DFT results

Formula & Symmetry & Method & Result \\
\hline
tetragonal Zr$_{2}$MnZn & No. 123 & mBEEF & conventional cell volume (Z = 1) 68.16 Å³; volume per atom 17.04 Å³ \\
orthorhombic ZnCrRhO$_{4}$ & No. 74 & r2SCAN+U & volume of the unit cell (28 atoms) 298.5 Å³ \\
Hf2Zn & I4/mmm & r2SCAN & unit cell volume (Z = 2) 117.1 Å³ \\
cubic PtAg$_{3}$ & No. 221 & PBEsol & unit cell volume 64.44 Å³; number of atoms in the cell 4; volume per atom 16.11 Å³ \\
monoclinic Ca$_{6}$Ag$_{3}$Si$_{5}$ & No. 8 & r2SCAN & unit cell volume (Z = 2) 644.8 Å³ \\
tetragonal BaAlIn$_{3}$ & No. 107 & PBEsol & conventional cell volume 274.0 Å³; number of atoms in the cell 10 \\
cubic palladium antimonide (PdSb) & No. 225 & PBE & unit cell volume (8 atoms) 170.9 Å³ \\
V10CoNi & C2/m & MACE-MPA-0 (machine-learned potential) & conventional cell volume 309.7 Å³; number of atoms in the cell 24 \\
orthorhombic ScNiGe & No. 62 & r2SCAN & cell volume 184.8 Å³; number of atoms in the cell 12; volume per atom 15.40 Å³ \\
tetragonal LaCe$_{2}$I$_{2}$Br$_{5}$ & No. 139 & HSE06 & unit cell volume (Z = 4) 1306 Å³; volume per atom 32.65 Å³ \\
orthorhombic Ca$_{5}$Y$_{4}$Ge$_{10}$ & No. 38 & r2SCAN & unit-cell volume 889.6 Å³; number of formula units Z 2 \\
cubic Ba$_{2}$GaVO$_{6}$ & No. 225 & vdW-DF-C09 & unit-cell volume 490.8 Å³; number of formula units Z 4; volume per atom 12.27 Å³ \\
hexagonal tellurium trioxide (TeO$_{3}$) & No. 182 & PBEsol & volume of the conventional unit cell (8 atoms) 88.75 Å³; volume per atom 11.09 Å³ \\
hexagonal KBaBi & No. 189 & PET-OMat-S (machine-learned potential) & unit cell volume 396.8 Å³; number of atoms in the cell 9 \\
tetragonal PtPb$_{2}$ & No. 140 & r2SCAN+rVV10 & unit cell volume 280.6 Å³; number of formula units Z 4 \\
monoclinic Cs$_{2}$SnBiAs & No. 12 & r2SCAN & cell volume V (Z = 4) 906.4 Å³ \\
tetragonal CsAlTe$_{2}$ & No. 140 & HSE06+D3 & cell volume V 549.9 Å³; number of atoms in the cell 16 \\
orthorhombic vanadium monocarbide (VC) & No. 63 & PET-OMat-S (machine-learned potential) & conventional cell volume (8 atoms) 67.48 Å³ \\
Al4In7GaN12 & P3m1 & r2SCAN & cell volume V (Z = 1) 322.3 Å³ \\
tetragonal Hf$_{2}$RhAu$_{3}$ & No. 99 & LDA & unit cell volume 102.0 Å³; number of atoms in the cell 6 \\
Fe3B2 & P4/mbm & revTPSS & unit cell volume (10 atoms) 84.90 Å³ \\
trigonal Zn$_{3}$SnSe$_{5}$ & No. 156 & r2SCAN+rVV10 & unit cell volume 1704 Å³; number of formula units Z 8 \\
orthorhombic Sr$_{5}$Sn$_{2}$P$_{6}$ & No. 55 & r2SCAN & unit-cell volume 705.4 Å³; number of formula units Z 2; volume per atom 27.13 Å³ \\
tetragonal Ca$_{3}$Ta$_{2}$O$_{8}$ & No. 88 & HSE06 & unit cell volume 1371 Å³; number of formula units Z 8; volume per atom 13.18 Å³ \\
hexagonal HfMoN$_{2}$ & No. 187 & LDA & unit-cell volume 41.35 Å³; number of atoms in the cell 4 \\
rhombohedral Y$_{5}$Co$_{19}$ & No. 166 & r2SCAN & volume of the unit cell (hexagonal axes, 72 atoms) 1025 Å³ \\
rhombohedral Sb$_{8}$Te$_{9}$ & No. 166 & PET-MAD-S 1.6+D3(BJ) (machine-learned potential) & unit cell volume (hexagonal axes, Z = 3) 1652 Å³ \\
tetragonal LiPd$_{5}$As & No. 123 & PET-OMat-S (machine-learned potential) & unit-cell volume (7 atoms) 110.1 Å³; volume per atom 15.73 Å³ \\
trigonal Zr$_{3}$TiMn$_{8}$ & No. 156 & r2SCAN & conventional cell volume 192.7 Å³; number of atoms in the cell 12 \\
trigonal HfTi$_{2}$Se$_{6}$ & No. 162 & r2SCAN+D3(BJ) & unit cell volume 207.0 Å³; number of formula units Z 1 \\
rhombohedral LuCoF$_{6}$ & No. 148 & PET-OMat-S (machine-learned potential) & volume of the unit cell (hexagonal axes) 377.6 Å³; number of atoms in the cell 24 \\
tetragonal Sr$_{3}$Ge$_{2}$O$_{7}$ & No. 139 & PBEsol & volume of the conventional unit cell (24 atoms) 291.2 Å³ \\